| Compound | Space group | Case | Method | Remark | Mean density of states in a window of roughly ±0.4 eV centred on E<sub>F</sub> [states/eV per atom] | Spin polarisation of the electronic states near the Fermi level [%] | Highest spin magnetic moment among all atomic sites [μB] |
|---|---|---|---|---|---|---|---|
| NbCo<sub>2</sub> | #194 | biaxially strained by +1.6% in the (0001) plane | HSE06 | doubtful: the cells may be in different spin or electronic states, so their differences needn't come from the stated change | 0.546 | -14.05 | 2.128 |